When In1 Se6 Ta3 in P-62m, no. 189 is calculated with r²SCAN, the magnetic moment is 0.00 μB/formula unit. When Co2 Pb1 Sn1 Ta2 W2 in Cmcm, no. 63 is calculated with r²SCAN, the magnetic moment is 0.00 μB/formula unit. When chalcopyrite-type ZnSiP2 is calculated with r²SCAN+rVV10, the magnetic moment is 0.00 μB/formula unit. When VRuCoIn in P4mm is calculated with mBEEF (remark: another spin order may be lower), the magnetic moment is 1.19 μB/formula unit. We ran r²SCAN on RbBeSb in Pnma and found that its magnetic moment is 0.00 μB/formula unit. We ran r²SCAN+rVV10 on Hf1 Mo1 O5 in P4/n, no. 85 and found that its magnetic moment is 0.00 μB/formula unit. We ran r²SCAN+rVV10 on Cl2 O8 V9 in R-3m, no. 166 (remark: the magnetic order is undecided) and found that its magnetic moment is 3.00 μB/formula unit. When Os1 Ru1 Te4 in P21/c, no. 14 is calculated with r²SCAN, the magnetic moment is 0.00 μB/formula unit. We ran r²SCAN on Ag1 Te1 in Fm-3m, no. 225 and found that its magnetic moment is 0.00 μB/formula unit. We ran r²SCAN on Ag1 H2 Na1 S2 in P3m1, no. 156 and found that its magnetic moment is 0.00 μB/formula unit. We ran r²SCAN+D3 on Cl2 Xe1 in P2/c, no. 13 and found that its magnetic moment is 0.00 μB/formula unit. We ran HSE on inverse trirutile Cr2WO6 in P42/mnm (remark: not the ground state) and found that its magnetic moment is 6.00 μB/formula unit. We ran r²SCAN+rVV10 on Ba1 Cl6 Np1 in R-3, no. 148 and found that its magnetic moment is 3.00 μB/formula unit. When Hf1 Mo1 S6 Ti1 in R3, no. 146 is calculated with HSE (remark: another spin order may be lower), the magnetic moment is 2.00 μB/formula unit. When Cu1 Gd1 O2 in P63/mmc, no. 194 is calculated with GGA-PBEsol (remark: other calculations of this phase find no net moment), the magnetic moment is 7.0 μB/formula unit. When La1 Na1 O12 Sr1 W3 in I-4, no. 82 is calculated with HSE, the magnetic moment is 0.00 μB/formula unit. We ran revPBE on B2 Co3 Ni1 in Fmm2, no. 42 (remark: other calculations of this phase find no net moment) and found that its magnetic moment is 2.51 μB/formula unit. When Co1 Mo1 Si1 in F-43m, no. 216 is calculated with GGA-PBEsol (remark: another spin order may be lower), the magnetic moment is 0.75 μB/formula unit. We ran GGA-PBEsol on MnCoNi6 in Pmm2 (remark: another spin order may be lower) and found that its magnetic moment is 8.39 μB/formula unit. When TlErS2 in P63/mmc is calculated with GGA-PBEsol (remark: another spin order may be lower), the magnetic moment is 2.93 μB/formula unit. We ran HSE on Ag1 Cu1 F6 in R-3, no. 148 and found that its magnetic moment is 0.00 μB/formula unit. When As1 K1 S2 in Cc, no. 9 is calculated with rev-vdW-DF2, the magnetic moment is 0.00 μB/formula unit. We ran GGA-PBEsol on calcite-type FeBO3 (remark: not the ground state) and found that its magnetic moment is 4.74 μB/formula unit. We ran r²SCAN+rVV10 on Y2Bi4O8Te in Cmmm and found that its magnetic moment is 0.00 μB/formula unit. We ran r²SCANh on L12 Fe3Pt in Pm-3m, no. 221 and found that its magnetic moment is 9.66 μB/formula unit. We ran HSE on Cr1 Ir6 Ta1 in P4/mmm, no. 123 (remark: another spin order may be lower) and found that its magnetic moment is 1.58 μB/formula unit. We ran HSE on NaLuMg6S8 in R-3m and found that its magnetic moment is 0.00 μB/formula unit. We ran r²SCAN on Al4 Be4 Fe1 Rh7 in P-43m, no. 215 (remark: the magnetic order is undecided) and found that its magnetic moment is 2.82 μB/formula unit. When Ge1 O7 Ta2 in P21/c, no. 14 is calculated with r²SCAN+rVV10, the magnetic moment is 0.00 μB/formula unit. We ran r²SCAN on CdCr4Se8 in F-43m and found that its magnetic moment is 10.04 μB/formula unit. We ran GGA-PBE on PdCoNi5AgIn4 in Pmm2 (remark: another spin order may be lower) and found that its magnetic moment is 1.34 μB/formula unit. We ran r²SCAN on F48 Ir7 Mg8 Zn1 in R-3, no. 148 (remark: the magnetic order is undecided) and found that its magnetic moment is 9.00 μB/formula unit.